Computed values

compound, system, method, remark, zero-phonon line for electron capture in charge state 0 [eV], Franck–Condon shift for electron capture at charge 0 [eV]
orthorhombic lanthanum yttriate, O interstitial (O_i), r2SCAN with HSE06 band edges, further charges may be stable, 3.88, 3.41